First-principles data

Within AM05, HfRhSi2 [Pmn21] is found to have a cell volume (8 atoms) of 117.4 Å³ and a volume per atom of 14.68 Å³.
Within DFT (PBE), NaReS4 [I41/amd] is found to have a unit cell volume (24 atoms) of 702.0 Å³.
Within rev-vdW-DF2, GeNb2GaSb2 [P-4m2] is found to have a unit cell volume (6 atoms) of 118.5 Å³.
Lu6FeSb2 [P-62m] was studied in DFT (PBEsol), where its cell volume V (Z = 1) equals 214.5 Å³.
Lu4CoNi2Ge12 [Pmm2] was studied in DFT (PBE), where its unit cell volume (Z = 1) equals 346.8 Å³ and its volume per atom equals 18.25 Å³.
Within PBE+U, Gd2Cu9Fe3Sb7 [P-6] is found to have a unit cell volume (21 atoms) of 380.1 Å³.
Within r²SCAN+rVV10, NaMnP [P4/nmm] is found to have a volume of the conventional unit cell of 110.6 Å³, a number of formula units Z of 2 and a volume per atom of 18.44 Å³.
cementite (Fe3C) was studied in DFT (r2SCAN), where its volume of the unit cell (Z = 4) equals 153.9 Å³.
defect chalcopyrite HgGa2S4 was studied in optB88-vdW, where its cell volume equals 323.0 Å³ and its number of formula units Z equals 2.
Within revPBE, KGaSnSe4 [I222] is found to have a volume of the conventional unit cell (Z = 2) of 527.1 Å³ and a volume per atom of 37.65 Å³.
CaAuSi [P4/nmm] was studied in GAM, where its unit cell volume (Z = 2) equals 129.9 Å³.
Ti2W2IrCu3 [I4mm] was studied in DFT (PBE), where its unit cell volume (16 atoms) equals 233.6 Å³.
Within SOGGA11, Rh4CoNiAl6 [C2/m] is found to have a cell volume (Z = 2) of 315.2 Å³.
scheelite-type BaMoO4 [I41/a] was studied in PBE+U, where its volume of the unit cell equals 414.5 Å³ and its number of formula units Z equals 4.
W2S3Se [Pmn21] was studied in PBE+D3(BJ), where its cell volume equals 216.1 Å³ and its number of atoms in the cell equals 12.
Cr3C2 [Pnma] was studied in MACE-MPA-0 (machine-learned potential), where its unit cell volume equals 171.2 Å³ and its number of formula units Z equals 4.
HoPdGe [Pmmn] was studied in DFT (r2SCAN), where its volume of the conventional unit cell (Z = 8) equals 457.7 Å³.
Ag5AuInSn [I212121] was studied in DFT (PBEsol), where its cell volume (32 atoms) equals 575.7 Å³.
MgHF [Pmn21] was studied in hybrid DFT (HSE06), where its unit-cell volume (6 atoms) equals 63.51 Å³.
YBiO4 [I41/amd] was studied in DFT (PBEsol), where its cell volume equals 369.5 Å³ and its number of atoms in the cell equals 24.
Within WC, LiY2Pt [Fm-3m] is found to have a unit cell volume of 338.2 Å³ and a number of formula units Z of 4.
Within DFT (r2SCAN), RbLiTeF6 [P312] is found to have a unit cell volume of 160.3 Å³, a number of atoms in the cell of 9 and a volume per atom of 17.81 Å³.
BaYF5 [C2/c] was studied in DFT (r2SCAN), where its unit cell volume equals 596.1 Å³ and its number of atoms in the cell equals 28.
Within PBE+D3(BJ), AlInSe2Te [R3m] is found to have a unit cell volume (hexagonal axes) of 368.3 Å³ and a number of formula units Z of 3.
Within DFT (PBEsol), beta-Pb3P2O8 [R-3m] is found to have a unit-cell volume (hexagonal axes, 39 atoms) of 520.4 Å³.
Within DFT (PBEsol), TaMoRuIr5 [Pmm2] is found to have a cell volume V (8 atoms) of 114.9 Å³.
Zn2SnGeO6 [R3] was studied in rigid-ion Morse (force field), where its cell volume V (hexagonal axes) equals 313.5 Å³, its number of formula units Z equals 3 and its volume per atom equals 10.45 Å³.
Within WC, NbSe [P-6m2] is found to have a unit-cell volume of 35.75 Å³ and a number of atoms in the cell of 2.
Within DFT (r2SCAN), VTaO4 [I41md] is found to have a unit cell volume of 266.1 Å³ and a number of atoms in the cell of 24.
Within HSEsol, příbramite (CuSbSe2) [Pnma] is found to have a unit cell volume of 368.8 Å³ and a number of atoms in the cell of 16.
Within DFT (r2SCAN), Y3GaO [Cmcm] is found to have a cell volume V (20 atoms) of 421.8 Å³ and a volume per atom of 21.09 Å³.
Within DFT (PBE), rock-salt TaC is found to have a unit-cell volume (Z = 4) of 89.58 Å³.